{"compound": "orthorhombic As2Te3 (arsenic telluride)", "space_group": "Pnma, #62", "method": "rVV10", "cell volume (Z = 4) [Å³]": 633.0}